First-principles data

Q: What does DFT (r2SCAN) give for Ir3La3Sb4 [I-43d, cubic]?
A: The Re(ε) at 633 nm is 3.5 and the Im(ε) at 633 nm is 9.3.

Q: What does DFT (r2SCAN) give for Pt2Sc3Si3 [Cmcm, orthorhombic]?
A: The Re(ε) at 633 nm is 2.3 and the Im(ε) at 633 nm is 16.

Q: What does r2SCAN+rVV10 give for Zn2Cu2Ba3Sb4 [P-3m1, trigonal]?
A: The Re(ε) at 633 nm is 13 and the Im(ε) at 633 nm is 19.

Q: What does DFT (r2SCAN) give for ScNiIn2 [I4/mmm]?
A: The Re(ε) at 633 nm is -5.5 and the Im(ε) at 633 nm is 21.

Q: What does DFT (r2SCAN) give for ScGeSi [Cmcm, orthorhombic]?
A: The Re(ε) at 633 nm is -3.4 and the Im(ε) at 633 nm is 19.

Q: What does DFT (r2SCAN) give for Al4ZnNi2Zr [I4/mmm, tetragonal]?
A: The Re(ε) at 633 nm is 5.8 and the Im(ε) at 633 nm is 15.

Task: estimate the DFT (r2SCAN) result for Al2Ga2La [P4/nmm, tetragonal].
Answer: Re(ε) at 633 nm -3.6 and Im(ε) at 633 nm 27

Q: What does DFT (r2SCAN) give for ZnRhNi6 [Fmmm, orthorhombic]?
A: The Re(ε) at 633 nm is -13 and the Im(ε) at 633 nm is 22.

Q: What does DFT (r2SCAN) give for IrMoNbZr [F-43m, cubic]?
A: The Re(ε) at 633 nm is 14 and the Im(ε) at 633 nm is 33.

Task: estimate the DFT (r2SCAN) result for FeCo2 [P4/mmm].
Answer: Re(ε) at 633 nm -1.2 and Im(ε) at 633 nm 16

Task: estimate the DFT (r2SCAN) result for AlPtCu2 [I-4m2, tetragonal].
Answer: Re(ε) at 633 nm -11 and Im(ε) at 633 nm 13

Task: estimate the DFT (r2SCAN) result for Mo4Zr [I4/m, tetragonal].
Answer: Re(ε) at 633 nm -3.5 and Im(ε) at 633 nm 28

Task: estimate the r2SCAN+U result for SrLa2Mn2O7 [I4/mmm].
Answer: Re(ε) at 633 nm 1.7 and Im(ε) at 633 nm 2.6

Task: estimate the DFT (r2SCAN) result for ScRuSn2 [I4/mmm].
Answer: Re(ε) at 633 nm -4.1 and Im(ε) at 633 nm 24

Task: estimate the DFT (r2SCAN) result for Al2Ga4La3 [C2/m, monoclinic].
Answer: Re(ε) at 633 nm 4.0 and Im(ε) at 633 nm 15

Task: estimate the DFT (r2SCAN) result for CuNi5Si3 [P63/mcm, hexagonal].
Answer: Re(ε) at 633 nm -0.58 and Im(ε) at 633 nm 12

Q: What does DFT (r2SCAN) give for La2MgIr3Sn4 [P-4m2]?
A: The Re(ε) at 633 nm is 0.05 and the Im(ε) at 633 nm is 12.

Task: estimate the DFT (r2SCAN) result for AlMgSc [P63/mmc, hexagonal].
Answer: Re(ε) at 633 nm 0.51 and Im(ε) at 633 nm 24

Task: estimate the DFT (r2SCAN) result for Y2Pd4InSn3 [P-4m2].
Answer: Re(ε) at 633 nm -5.5 and Im(ε) at 633 nm 11

Q: What does DFT (r2SCAN) give for AlPt2ScSr [I-4m2, tetragonal]?
A: The Re(ε) at 633 nm is -0.46 and the Im(ε) at 633 nm is 12.

Q: What does DFT (r2SCAN) give for Zn2Zr [P6/mmm, hexagonal]?
A: The Re(ε) at 633 nm is 0.08 and the Im(ε) at 633 nm is 14.

Q: What does DFT (r2SCAN) give for ordered RhGa0.5Al0.5 [P4/mmm, tetragonal]?
A: The Re(ε) at 633 nm is 1.9 and the Im(ε) at 633 nm is 14.

Task: estimate the DFT (r2SCAN) result for Ga6IrMg2 [P-3m1, trigonal].
Answer: Re(ε) at 633 nm -6.6 and Im(ε) at 633 nm 24

Task: estimate the DFT (r2SCAN) result for Ir2Ta9S6 [P-62m].
Answer: Re(ε) at 633 nm 6.3 and Im(ε) at 633 nm 22